Simulation summary

r2SCAN+rVV10 gives L-antimony(III) oxide fluoride (SbOF) a constant-volume heat capacity at 50 K of 18.0 J/(mol K), a constant-volume heat capacity at 100 K of 34.5 J/(mol K), a constant-volume heat capacity at 200 K of 52.8 J/(mol K), a constant-volume heat capacity at 298 K of 61.8 J/(mol K), a constant-volume heat capacity at 600 K of 70.8 J/(mol K) and a constant-volume heat capacity at 1000 K of 73.2 J/(mol K).

r2SCAN+rVV10 predicts that AgCuZnGeTe4 [I-4] has a constant-volume heat capacity at 50 K of 89.6 J/(mol K), a constant-volume heat capacity at 100 K of 151.2 J/(mol K), a constant-volume heat capacity at 200 K of 184.8 J/(mol K), a constant-volume heat capacity at 298 K of 192.8 J/(mol K), a constant-volume heat capacity at 600 K of 197.6 J/(mol K) and a constant-volume heat capacity at 1000 K of 199.2 J/(mol K).

r2SCAN+U predicts that cubic perovskite potassium trifluoronickelate (KNiF3) has a constant-volume heat capacity at 50 K of 22.0 J/(mol K), a constant-volume heat capacity at 100 K of 60.5 J/(mol K), a constant-volume heat capacity at 200 K of 97.0 J/(mol K), a constant-volume heat capacity at 298 K of 110.0 J/(mol K), a constant-volume heat capacity at 600 K of 120.5 J/(mol K) and a constant-volume heat capacity at 1000 K of 123.0 J/(mol K). As measured, it has a heat capacity of 114.2 J/(mol K) (cubic perovskite, 298 K).

r2SCAN+U predicts that ZnCoF4 [P21/c] has a constant-volume heat capacity at 50 K of 22.2 J/(mol K), a constant-volume heat capacity at 100 K of 62.4 J/(mol K), a constant-volume heat capacity at 200 K of 109.8 J/(mol K), a constant-volume heat capacity at 298 K of 128.4 J/(mol K), a constant-volume heat capacity at 600 K of 144.0 J/(mol K) and a constant-volume heat capacity at 1000 K of 147.6 J/(mol K).

r2SCAN+rVV10 predicts that Te2Se [P63mc] has a constant-volume heat capacity at 50 K of 41.7 J/(mol K), a constant-volume heat capacity at 100 K of 62.7 J/(mol K), a constant-volume heat capacity at 200 K of 71.4 J/(mol K), a constant-volume heat capacity at 298 K of 73.2 J/(mol K), a constant-volume heat capacity at 600 K of 74.4 J/(mol K) and a constant-volume heat capacity at 1000 K of 74.7 J/(mol K).

r2SCAN+rVV10 gives AlPS4 [I222] a constant-volume heat capacity at 50 K of 34.2 J/(mol K), a constant-volume heat capacity at 100 K of 63.6 J/(mol K), a constant-volume heat capacity at 200 K of 102.6 J/(mol K), a constant-volume heat capacity at 298 K of 122.4 J/(mol K), a constant-volume heat capacity at 600 K of 141.6 J/(mol K) and a constant-volume heat capacity at 1000 K of 146.4 J/(mol K).

r²SCAN gives YCu2F6 [C2/m] a constant-volume heat capacity at 50 K of 49.5 J/(mol K), a constant-volume heat capacity at 100 K of 110.7 J/(mol K), a constant-volume heat capacity at 200 K of 175.5 J/(mol K), a constant-volume heat capacity at 298 K of 198.9 J/(mol K), a constant-volume heat capacity at 600 K of 217.8 J/(mol K) and a constant-volume heat capacity at 1000 K of 222.3 J/(mol K).

r²SCAN gives AgBiOF2 [Cmcm] a constant-volume heat capacity at 50 K of 38.0 J/(mol K), a constant-volume heat capacity at 100 K of 70.5 J/(mol K), a constant-volume heat capacity at 200 K of 101.5 J/(mol K), a constant-volume heat capacity at 298 K of 112.5 J/(mol K), a constant-volume heat capacity at 600 K of 121.5 J/(mol K) and a constant-volume heat capacity at 1000 K of 123.5 J/(mol K).

r2SCAN+U predicts that Fe4O3F5 [Cmcm] has a constant-volume heat capacity at 50 K of 30 J/(mol K), a constant-volume heat capacity at 100 K of 103 J/(mol K), a constant-volume heat capacity at 200 K of 200 J/(mol K), a constant-volume heat capacity at 298 K of 244 J/(mol K), a constant-volume heat capacity at 600 K of 283 J/(mol K) and a constant-volume heat capacity at 1000 K of 293 J/(mol K).

r2SCAN+U gives BaCaFe4O8 [P-31m] a constant-volume heat capacity at 50 K of 55 J/(mol K), a constant-volume heat capacity at 100 K of 132 J/(mol K), a constant-volume heat capacity at 200 K of 224 J/(mol K), a constant-volume heat capacity at 298 K of 273 J/(mol K), a constant-volume heat capacity at 600 K of 325 J/(mol K) and a constant-volume heat capacity at 1000 K of 340 J/(mol K).

r²SCAN gives MgCdGe2P4 [I-4] a constant-volume heat capacity at 50 K of 43.2 J/(mol K), a constant-volume heat capacity at 100 K of 92.0 J/(mol K), a constant-volume heat capacity at 200 K of 152.8 J/(mol K), a constant-volume heat capacity at 298 K of 175.2 J/(mol K), a constant-volume heat capacity at 600 K of 192.8 J/(mol K) and a constant-volume heat capacity at 1000 K of 196.8 J/(mol K).

r²SCAN gives LiBa4Sb3O12 [Im-3m] a constant-volume heat capacity at 50 K of 84 J/(mol K), a constant-volume heat capacity at 100 K of 206 J/(mol K), a constant-volume heat capacity at 200 K of 344 J/(mol K), a constant-volume heat capacity at 298 K of 408 J/(mol K), a constant-volume heat capacity at 600 K of 470 J/(mol K) and a constant-volume heat capacity at 1000 K of 488 J/(mol K).